DFT-r2SCAN gives La(SeO3)F (space group P21/m) a vibrational entropy (50 K) of 23.4 J/(mol K), a vibrational entropy (100 K) of 61.2 J/(mol K), a vibrational entropy (200 K) of 122.4 J/(mol K), a vibrational entropy (298 K) of 168.0 J/(mol K), a vibrational entropy (600 K) of 260.4 J/(mol K) and a vibrational entropy (1000 K) of 333.6 J/(mol K).

PBEsol+DMFT gives Cu3Ru2Y (space group P6/mmm) an electronic heat capacity coefficient γ of 12.840 mJ/(mol K²).

DFT-r2SCAN gives GaMg6O8 (space group Fm-3m) an isochoric heat capacity (50 K) of 12 J/(mol K), an isochoric heat capacity (100 K) of 74 J/(mol K), an isochoric heat capacity (200 K) of 213 J/(mol K), an isochoric heat capacity (298 K) of 285 J/(mol K), an isochoric heat capacity (600 K) of 348 J/(mol K) and an isochoric heat capacity (1000 K) of 364 J/(mol K).

PBEsol+DMFT predicts that the (100) surface of CrP2 (space group C2/m) (14.1 Å film) has an electronic heat capacity coefficient γ of 3.120 mJ/(mol K²).

DFT-r2SCAN gives Pd6Ag5Au (space group Cmmm) an energy above hull of 15 meV/atom, a cohesive energy of 3.60 eV/atom, a states at Fermi level of 0.39 per eV per atom, an unenhanced Sommerfeld coefficient of 11.0 mJ/(mol K²), a density of 11.87 g/cm³ and a formation energy with spin-orbit coupling of -0.072 eV/atom.

r2SCAN+rVV10 gives CdPb2Br6 (space group P-3) a vibrational entropy (50 K) of 100.8 J/(mol K), a vibrational entropy (100 K) of 216.0 J/(mol K), a vibrational entropy (200 K) of 359.1 J/(mol K), a vibrational entropy (298 K) of 446.4 J/(mol K), a vibrational entropy (600 K) of 602.1 J/(mol K) and a vibrational entropy (1000 K) of 716.4 J/(mol K).

DFT-r2SCAN predicts that Y2Si3O3N4 melilite has a vibrational entropy (50 K) of 8 J/(mol K), a vibrational entropy (100 K) of 38 J/(mol K), a vibrational entropy (200 K) of 110 J/(mol K), a vibrational entropy (298 K) of 178 J/(mol K), a vibrational entropy (600 K) of 337 J/(mol K) and a vibrational entropy (1000 K) of 476 J/(mol K).

DFT-r2SCAN gives SnPd12Y3 (space group P4/mmm) an energy above hull of 4 meV/atom, a cohesive energy of 4.84 eV/atom, a states at Fermi level of 0.29 per eV per atom, an unenhanced Sommerfeld coefficient of 10.9 mJ/(mol K²), a density of 10.22 g/cm³ and a formation energy with spin-orbit coupling of -0.778 eV/atom.